At the r2SCAN meta-GGA level, Ag2 Cs1 K1 O4 [C2, monoclinic] (ε_biax = -2% in the (001) plane) shows a theoretical direct band gap of 1.756 eV. According to DFT (PBEsol), K1 O1 [Cmce, orthorhombic] has a theoretical direct band gap of 2.559 eV.